Simulation summary

When NaGaTeS (space group I2_12_12_1) is calculated with r2SCAN+rVV10, the volume is 27 Å³/atom.

When Nb14S5 (space group Pnma) is calculated with DFT-r2SCAN (remark: without LO-TO splitting), the highest zone-center phonon frequency is 392 cm-1.

We ran r2SCAN+D3(BJ) on In2Ga6AsSe7 (space group P1) (far pair) and found that its interaction energy of the pair (negative for attraction) is -0.209 eV.

When CaMg2P2 (space group P-3m1) is calculated with the study of doping limits (r2SCAN+rVV10, against HSE06's band edges), the n-type doping limit below the conduction-band bottom is -0.341 eV and the p-type doping limit above the valence-band top is -0.23 eV.

When a film of cubic VH2 (111) on monoclinic Cu2SiSe3 (010) is calculated with r2SCAN+rVV10, the shortest distance across is 1.69 Å and the interface dipole is -0.199 eV.

When NbSb (space group P213) is calculated with PBEsol+DMFT, the largest lasting moment of a d shell in the paramagnet is 0.150 μB, the largest instantaneous moment of a d shell is 1.758 μB and the mass enhancement of the quasiparticles is 1.128.

When YbAl2 (space group Fd-3m) is calculated with r2SCAN0, the volume is 21 Å³/atom.

We ran DFT-r2SCAN on Sc4TiO4Se4 (space group C2/m) and found that its mean Bader basin volume (Sc) is 9.6 Å³, its mean Bader basin volume (Ti) is 8.5 Å³, its mean Bader basin volume (O) is 11.5 Å³ and its mean Bader basin volume (Se) is 30.5 Å³.

When Hf2FePt (space group P4/mmm) is calculated with DFT-r2SCAN, the resistivity times mean free path along worst axis is 13.0 ×10⁻¹⁶ Ω m² and the spin polarisation of current is 29 %.

When SrIr2Sb2 (space group P21/m) is calculated with DFT-r2SCAN, the states at the Fermi level is 0.50 per eV per atom.

When Ag2CuRu (space group I-4m2) is calculated with DFT-PBEsol, the density of states within about 0.2 eV of the Fermi level is 1.102 states/eV per atom, the mean Fermi velocity is 1.863 10⁵ m/s, the spin polarisation near the Fermi level is -46.20 %, the shear modulus (Hill average) is 43.90 GPa, the Young's modulus (Hill average) is 120.3 GPa and the largest spin moment on one atom is 1.022 μB.

When Y4GaBi (space group C2/c) is calculated with DFT-r2SCAN, the sizes of spin moments (with spin-orbit coupling, Y) is 0.30 μB and the net spin moment (with spin-orbit coupling) is 2.81 μB per formula unit.

When Ba2MgPt3Sb4 (space group P-4m2) is calculated with r2SCAN+rVV10, the quadrupole coupling size (Mg) is 2.37 MHz and the highest NQR line (Mg) is 0.710 MHz.

We ran DFT-r2SCAN on CaMgGe2O6 (space group C2/c) and found that its static dielectric constant is 9.

We ran r2SCAN+rVV10 on Ba3As2 (space group R-3c) and found that its energy above hull is 76 meV/atom, its cohesive energy is 3.84 eV/atom and its density is 4.30 g/cm³. In the lab, Ba3As2 (phase not stated) shows a density of 4.1 g/cm³ (288 K).

We ran r2SCAN+rVV10 on the (11-20) surface of FrPbCO3F (space group P-6m2) (5.4 Å film) and found that its surface electron affinity is 1.4 eV.